DFT results

| Formula | Space group | System | Functional | Remark | Result |
|---|---|---|---|---|---|
| Bi2O6RhZn | No. 146 | - | r2SCAN meta-GGA | - | n(Rh 4d) per atom summed over filled states 7.1; Rh 4d-band center vs. EF (occupied states) -2.99 eV; n(O 2p) per atom summed over filled states 5.0; O 2p-band center vs. EF (occupied states) -3.74 eV |
| C40 VSi2 | P6422 | - | r2SCAN meta-GGA | - | V local moment 0.18 μ_B |
| CaMn2Te4Tl2 | No. 12 | - | PET-OMat-S (machine-learned potential) | without LO-TO splitting | highest Γ-point phonon frequency 198 cm⁻¹ |
| Ca3Al2O6 | I4/mmm | - | r2SCAN meta-GGA | with a line 99% as strong at 300 cm⁻¹ | dominant Raman peak position (120–400 cm⁻¹ window) 130 cm⁻¹ |
| Fe3V2Zn2 | No. 65 | - | r2SCAN meta-GGA | - | plasma energy ħω_p 2.86 eV; RMS Fermi velocity 2.90 ×10⁵ m/s; ρ0 × λ 21.7 ×10⁻¹⁶ Ω m²; lowest free-carrier plasma energy 1.18 eV; highest plasma frequency ωp in any direction 3.62 eV; ρλ product along the best axis 15.7 ×10⁻¹⁶ Ω m² |
| antifluorite magnesium germanide | No. 225 | under biaxial strain of +1% in the (111) plane | DFT (PBEsol) | - | strain-induced change in total energy 1.567 meV per atom; mean in-plane stress (negative in compression) 1.204 GPa |
| beta-pentalithium aluminate | - | - | r2SCAN meta-GGA | - | strongest IR peak position 463 cm⁻¹; band strength A of the most intense IR absorption 827 km/mol; total integrated IR intensity 4810 km/mol; highest polar longitudinal optical phonon frequency 856 cm⁻¹ |
| Hf2Pt2GaSb | I-42d | - | DFT (PBEsol) | - | directional harmonic mean hole mass ⟨1/mh*⟩⁻¹ 0.430 m_0; Hill shear modulus 64.97 GPa; VRH Young's modulus 170.8 GPa; stiffness matrix element C11 221.3 GPa; stiffness matrix element C12 121.0 GPa |